At the Boltzmann equation in PET-MAD, on a structure that the potential relaxed and DFT didn't, with Sn's mass set to 178.5 level, HfSn2O6 (No. 58) (temperature: 300, grain: 20, mass of: Sn, mass: 178.5) shows an average lattice thermal conductivity at 300 K from the Boltzmann transport equation (machine-learned potential, mass of one element changed) of 29.62 W/mK, a lattice thermal conductivity along the most conductive direction at 300 K from the Boltzmann transport equation (machine-learned potential, atomic mass of one element changed) of 40.37 W/mK, a lattice thermal conductivity along the least conductive direction at 300 K (BTE, machine-learned potential, atomic mass of one element changed) of 21.76 W/mK, a κ_lat anisotropy (max/min) at 300 K from the phonon BTE using an ML potential, with mass substitution on one element of 1.86, an average isotopically pure lattice thermal conductivity at 300 K (BTE, machine-learning potential, atomic mass of one element changed) of 30.88 W/mK and a mean relative phonon linewidth at 300 K (BTE, machine-learning potential, one element's mass changed) of 0.94 %.